Computed values

compound, symmetry, case, functional, remark, result, experiment
CdI2-type PtO2, -, Si_O center, "the study of a defect (r²SCAN+rVV10, along one configuration coordinate)", -, full width at half-maximum (FWHM) of the defect-related PL band at 300 K 0.24 eV; defect Huang-Rhys factor S 3.5, -
Cd2Zn3S3Se2, "R3m, rhombohedral", -, mBJ, -, calculated Eg 2.11 eV, -
Na6HgF12, "R-3, rhombohedral", -, r2SCAN meta-GGA, -, density of states at the Fermi energy including spin-orbit interaction 0.49 per eV per atom, -
KNaCuSi4O10, "P-1, triclinic", -, r2SCAN meta-GGA, -, mean vibrational wavenumber of the K sublattice 123 cm^-1; mean vibrational wavenumber of the Na sublattice 162 cm^-1; mean vibrational wavenumber of the Cu sublattice 202 cm^-1; mean vibrational wavenumber of the Si sublattice 599 cm^-1; mean vibrational wavenumber of the O sublattice 511 cm^-1, -
La3TeO7, "Cmcm, orthorhombic", -, r2SCAN meta-GGA, -, bare intraband plasma frequency ħω_p 1.49 eV; lowest unscreened intraband plasma energy over electric-field directions 0.33 eV; lowest bulk plasmon energy 1.17 eV; threshold photon energy ħω_ib for interband absorption 3.36 eV; width Δ(ħω) of the transparency band above the plasmon 2.19 eV; percentage of solar radiation absorbed by an opaque slab 82 %, -
Rb3MnBr7, "P4/mbm, tetragonal", -, r²SCAN with spin–orbit coupling, -, manganese orbital moment m_orb for S ∥ c 0.039 μB; mL(Mn) with spins along the a direction 0.045 μB, -
InSnPS6, "R3, rhombohedral", -, MACE-MPA-0 (machine-learned potential), without LO-TO splitting, top zone-centre optical mode 367 cm^-1, -
Mo7Ir, I4/mmm, -, GGA-PBEsol, -, lowest zone-centre optic mode frequency (negative when imaginary) 73.95 cm^-1, -
RbDyS2, "R-3m, rhombohedral", N_S center, r²SCAN+rVV10 with HSE06 band edges, -, zero-phonon transition energy for electron capture by the q = 0 defect 2.37 eV; Franck–Condon relaxation energy on electron trapping by the 0 charge state 0.80 eV; mean phonon energy Eph for capture of an electron by the 0 charge state 24 meV; lower limit of the Huang-Rhys parameter for electron capture at q = 0 33.5; classical barrier height Eb for radiationless electron capture at defect charge 0 0.77 eV; emission peak energy for radiative electron capture in charge state 0 1.57 eV, -
Cs2Rb2PtO4, C2/m, -, r2SCAN meta-GGA, -, electron DOS mass mde 22 m_e; NC (300 K) 2.6e+21 cm⁻³; energy difference from the first conduction band to the next with the same spin 0.13 eV; hole effective mass mp* 9.3 m_e; density of states effective mass of holes 8.2 m_e; hole effective density of states (Nv) at 300 K 5.9e+20 cm⁻³, -
Ga2Ge7, "Pmma, orthorhombic", -, GGA-PBEsol, -, formation energy per atom 0.02 eV per atom, -
FeCo3Pd4Ni6, "Pm, monoclinic", -, r2SCAN meta-GGA, -, average distance from the Pd site to its 12 nearest neighbors 2.621 Å, -
C16H12BrNO, "P-1, triclinic", -, r²SCAN+rVV10, -, elastic constant C24 -2.4 GPa; elastic constant C25 -0.5 GPa; elastic constant C26 -4.6 GPa; elastic constant C34 -4.8 GPa; elastic constant C35 -5.2 GPa; elastic constant C36 3.4 GPa, -
Ti4CuZnN2, "P-6m2, hexagonal", -, r2SCAN meta-GGA, -, shortest Ti–N distance 2.06 Å; shortest Ti–Cu distance 2.72 Å; shortest Ti–Zn distance 2.80 Å, -
Mg2VN3, Cmc21, "interstitial N, in the growth that favours it most", r²SCAN with HSE06 band edges, -, charge-state +1 formation energy (EF at the VB maximum) 2.57 eV; charge-state 0 formation energy (EF at the VB maximum) 3.38 eV; charge-state -1 formation energy (EF at the VB maximum) 5.81 eV, -
Mg4Pt5Zn, P4/mmm, -, r2SCAN meta-GGA, -, product of resistivity and electron mean free path along the least favourable axis 13.3 ×10⁻¹⁶ Ω m², -
NaBiCu2F8, "I422, tetragonal", -, r2SCAN meta-GGA, -, mean vibrational wavenumber of the Na sublattice 176 cm^-1; mean vibrational wavenumber of the Bi sublattice 110 cm^-1; mean vibrational wavenumber of the Cu sublattice 213 cm^-1; mean vibrational wavenumber of the F sublattice 275 cm^-1, -
YIrGa4Al, "P4/mmm, tetragonal", -, r2SCAN meta-GGA, -, g(EF) 0.26 per eV per atom, -
diamond cubic Si, Fd-3m, -, r2SCAN meta-GGA, -, heat capacity per unit mass at 300 K 0.706 J/g·K, -
HfO2, "P42/nmc, tetragonal", absolute temperature 300 K, r2SCAN meta-GGA, -, "lattice thermal conductivity 3.9 W/m·K; isotopically pure κph 3.9 W/m·K; lattice thermal conductivity at a grain size of 100 nm 3.6 W/m·K; lattice component of thermal diffusivity 1.4 mm²/s; CV/V 2.84 MJ/(m³ K); anharmonic linewidth/frequency (heat-capacity-weighted, %) 7.3", "HfO2 (monoclinic, P21/c): thermal conductivity = 1.14 W/(m K)"
CaIrIn5, "P4/mmm, tetragonal", -, r2SCAN meta-GGA, -, product of resistivity and electron mean free path along the least favourable axis 22.2 ×10⁻¹⁶ Ω m², -
CrHfN2, "I41/amd, tetragonal", -, r²SCAN with spin–orbit coupling, -, spin contribution to the magnetization 0.80 T, -
ZnCoGeO4, "Cmcm, orthorhombic", -, r²SCAN+U, -, mean net atomic charge of Zn from Bader analysis 1.31 e; mean net atomic charge of Co from Bader analysis 1.45 e; mean net atomic charge of Ge from Bader analysis 2.41 e; mean net atomic charge of O from Bader analysis -1.29 e, -
Pd2TiAl, "P4/mmm, tetragonal", -, r2SCAN meta-GGA, -, Pd 4d orbital occupancy per atom 9.3; band center ε_4d − EF of occupied Pd states -4.06 eV; Ti 3d orbital occupancy per atom 2.8; band center ε_3d − EF of occupied Ti states -1.76 eV; Al 3p orbital occupancy per atom 2.3; band center ε_3p − EF of occupied Al states -4.30 eV, -
Mg2Cd3HgSe6, "P3m1, trigonal", -, AM05, -, direction-averaged hole mass mh (harmonic mean) 0.200 m_e, -
Sr4SeS3, "C2/m, monoclinic", absolute temperature 600 K, r²SCAN+rVV10, -, median mean free path of heat carriers 21 nm; median group velocity vg of the heat carriers 2.5 km/s; median relaxation time of heat-carrying phonons 8.1 ps, -
AlS, "R3m, rhombohedral", -, a fit to the RPA's screening (on r²SCAN's bands), -, screening wavenumber 1.21 Å⁻¹, -
Nb2Co4Al3, "P-3m1, trigonal", -, GGA-PBEsol, -, net spin moment 0.34 μB per atom, -
Ti2Pt, "I4/mmm, tetragonal", -, r2SCAN meta-GGA, -, net spin moment 0.00 μB per atom, -
La2SbSe5, "Pbam, orthorhombic", -, r²SCAN+rVV10, -, real dielectric function ε1(633 nm) 14; imaginary part of the dielectric function at 633 nm 8.2, -
InAs/AlAs0.4375Sb0.5625 on InAs(001), -, -, HSE06 with spin–orbit coupling, -, CBM of AlAs0.4375Sb0.5625 relative to InAs 1.08 eV; VBM of InAs relative to AlAs0.4375Sb0.5625 -0.0479 eV; calculated energy gap of InAs 0.300 eV; calculated energy gap of AlAs0.4375Sb0.5625 1.34 eV, -
Sc3InS, Pnma, (110) surface, r²SCAN+rVV10, -, work function Φ 3.41 eV, -